compound  symmetry  case  method  result
trigonal GaBP₂  P3m1, #156  (0001) biaxial strain, ε_∥ = +3%, ε_⊥ = 0  DFT (PBEsol)  average nearest-neighbor distance 2.104 Å; minimum first-shell distance around P 1.986 Å; d_max from P to its first coordination shell 2.356 Å
LaAs  Fm-3m  on the lattice of LaP  r2SCAN meta-GGA  average nearest-neighbor distance 3.036 Å; ⟨d⟩ from the As site to its 6 NNs 3.036 Å
rhombohedral Sb₂SeTe₂  R3m, #160  ultrathin sheet, 1-layer-thick film  PBE+D3(BJ)  average nearest-neighbor distance 2.947 Å; vertical distance between the top and bottom atoms 7.287 Å; a 4.157 Å
rhombohedral NaN₃  -  [112̄0] axis strained by +3%, remaining dimensions unchanged  DFT (PBEsol)  average nearest-neighbor distance 1.515 Å; minimum first-shell distance around Na 2.510 Å; d_max from Na to its first coordination shell 2.538 Å
TaC  -  film with its surfaces parallel to the (110) planes, ~9 Å thick, outermost Ta replaced by Zr  DFT (PBEsol)  average nearest-neighbor distance 2.184 Å; vertical distance between the top and bottom atoms 7.840 Å; minimum distance d_min from a substitution site to any atom in the rest of the slab 2.194 Å
Ta  Im-3m  (110) surface, 9.3 Å film  DFT (PBEsol)  average nearest-neighbor distance 2.765 Å; distance between the top and bottom atomic planes of the slab 6.767 Å; smallest interatomic separation 2.765 Å
hexagonal GaSe  P6₃/mmc, #194  (101̄0) surface, 9.8 Å thick film  DFT (PBE)  average nearest-neighbor distance 2.695 Å; distance between the top and bottom atomic planes of the slab 8.696 Å; smallest interatomic separation 2.651 Å
rutile-type WO₂  -  (100) surface, 10.0 Å thick film  DFT (PBE)  average nearest-neighbor distance 1.941 Å; distance between the top and bottom atomic planes of the slab 10.08 Å; smallest interatomic separation 1.880 Å
tetragonal ZrO₂  -  [110] axis strained by +3%, remaining dimensions unchanged  DFT (PBEsol)  average nearest-neighbor distance 2.088 Å; minimum first-shell distance around Zr 2.088 Å; d_max from Zr to its first coordination shell 2.088 Å
Tl2FeGeTe4  I-42m  (100) surface, 12.3 Å film  DFT (PBEsol)  average nearest-neighbor distance 2.789 Å; distance between the top and bottom atomic planes of the slab 11.00 Å; smallest interatomic separation 2.546 Å
B2 MgLa  -  [001] axis strained by +2%, remaining dimensions unchanged  DFT (PBEsol)  average nearest-neighbor distance 3.408 Å; minimum first-shell distance around La 3.408 Å; d_max from La to its first coordination shell 3.408 Å
tetragonal CsO₂  I4/mmm, #139  (110) biaxial strain, ε_∥ = +3%, ε_⊥ = 0  r2SCAN meta-GGA  average nearest-neighbor distance 1.909 Å; minimum first-shell distance around O 1.331 Å; d_max from O to its first coordination shell 1.331 Å